DFT results

| crystal | symmetry | functional | result |
|---|---|---|---|
| BiP | C2/m | r2SCAN+rVV10 | Fermi-level DOS including spin-orbit effects 0.17 per eV per atom |
| ScHf3Ni4 | Pm | r2SCAN | Fermi-level DOS including spin-orbit effects 0.67 per eV per atom; binding energy per atom relative to free atoms (SOC included) 5.53 eV atom⁻¹ |
| Cu2Au4Zn | I4/mmm | r2SCAN | Fermi-level DOS including spin-orbit effects 0.23 per eV per atom |
| Ti2Au3Zn3 | R3m | r2SCAN | Fermi-level DOS including spin-orbit effects 0.30 per eV per atom |
| Cu2Au7Ga2 | C2/m | r2SCAN | Fermi-level DOS including spin-orbit effects 0.33 per eV per atom |
| Sc3Au2Al3 | P-62m | r2SCAN | Fermi-level DOS including spin-orbit effects 0.51 per eV per atom |
| TaPdPtCu | I-4m2 | r2SCAN | Fermi-level DOS including spin-orbit effects 0.37 per eV per atom |
| MnAu6Zn | C2/m | r2SCAN | Fermi-level DOS including spin-orbit effects 0.34 per eV per atom |
| Ti5Pt6Al | Cmmm | r2SCAN | Fermi-level DOS including spin-orbit effects 0.57 per eV per atom; binding energy per atom relative to free atoms (SOC included) 5.79 eV atom⁻¹ |
| Sc2Rh5SnSi2 | P4/mbm | r2SCAN | Fermi-level DOS including spin-orbit effects 0.40 per eV per atom |
| Tb3Ir4Ge13 | Pm-3n | r2SCAN | Fermi-level DOS including spin-orbit effects 0.33 per eV per atom |
| Ru2SnSi | P4/mmm | r2SCAN | Fermi-level DOS including spin-orbit effects 0.28 per eV per atom |
| HfTiMoRh | F-43m | r2SCAN | Fermi-level DOS including spin-orbit effects 0.79 per eV per atom |
| Ag4Sn2Te5 | R-3m | r2SCAN+rVV10 | Fermi-level DOS including spin-orbit effects 0.45 per eV per atom |
| Mn2PtGe | P4/mmm | r2SCAN | Fermi-level DOS including spin-orbit effects 0.43 per eV per atom |
| HfZr4Fe5 | P4/mmm | r2SCAN | Fermi-level DOS including spin-orbit effects 0.41 per eV per atom; binding energy per atom relative to free atoms (SOC included) 5.19 eV atom⁻¹ |
| K2MgOs3O12 | R-3m | r2SCAN | Fermi-level DOS including spin-orbit effects 0.16 per eV per atom; binding energy per atom relative to free atoms (SOC included) 4.85 eV atom⁻¹ |
| HfRhZn3 | P21/m | r2SCAN | Fermi-level DOS including spin-orbit effects 0.24 per eV per atom; binding energy per atom relative to free atoms (SOC included) 3.55 eV atom⁻¹ |
| Ba5Te4I | Immm | r2SCAN+rVV10 | Fermi-level DOS including spin-orbit effects 0.29 per eV per atom |
| VS4At | P-1 | r2SCAN+rVV10 | Fermi-level DOS including spin-orbit effects 0.18 per eV per atom |
| Ti4MoIr5 | P4/mmm | r2SCAN | Fermi-level DOS including spin-orbit effects 0.82 per eV per atom |
| NbIr6Al5 | Immm | r2SCAN | Fermi-level DOS including spin-orbit effects 0.25 per eV per atom; binding energy per atom relative to free atoms (SOC included) 6.10 eV atom⁻¹ |
| Sc2HfTi3N6 | C2/m | r2SCAN | Fermi-level DOS including spin-orbit effects 0.35 per eV per atom; binding energy per atom relative to free atoms (SOC included) 6.75 eV atom⁻¹ |
| Pt5Zn3 | Cmmm | r2SCAN | Fermi-level DOS including spin-orbit effects 0.53 per eV per atom; binding energy per atom relative to free atoms (SOC included) 4.24 eV atom⁻¹ |